First-principles data

According to HSE06 hybrid DFT, orthorhombic Ba3C (Cmme) (on the lattice of Ba3O) has a density of states N(E) averaged over approximately EF ± 0.2 eV of 0.889 states/eV per atom.

At the SG4 level, BaPd2AsSb (I4/mmm) (+2.25% shear strain between [001] and [110]) shows a density of states N(E) averaged over approximately EF ± 0.2 eV of 0.456 states/eV per atom.